ThH2Po (Pmmn) was studied in r2SCAN, where its m_e* equals 0.58 m_0.
NaVBr6 (F-43m) was studied in TASK (remark: doubtful), where its m_e* equals 1.78 m_0.
Within HSE06, Si (C2/m) (+1.2% (010) biaxial strain) is found to have a m_e* of 0.29 m_0. In the lab, unstrained Si (phase not stated) shows an electron mass of 0.19 m_e (smallest effective mass).
Ba3TiSn2O9 (P-3m1) was studied in PBEsol, where its m_e* equals 0.35 m_0.
Within r2SCAN+rVV10, C8H10N4O2 (P-1) is found to have a m_e* of 4.70 m_0.
Mg2(PO4)(OH)·3H2O (P21/c) was studied in r2SCAN, where its m_e* equals 0.49 m_0.
Within optB88-vdW, ScAlO3 (R32) is found to have a m_e* of 1.95 m_0.
C6H8Li2O4 (P-1) was studied in r2SCAN+rVV10, where its m_e* equals 17.00 m_0.
Hf2TiS6 (C2/m) was studied in r2SCAN+rVV10, where its m_e* equals 0.91 m_0.
Within r2SCAN+U, Mg2NiO4 (Imma) is found to have a m_e* of 1.10 m_0.
ZnHfS3 (R-3c) was studied in HSE06, where its m_e* equals 0.41 m_0.
Within MS2, TiMnIrGe (F-43m) is found to have a m_e* of 0.55 m_0.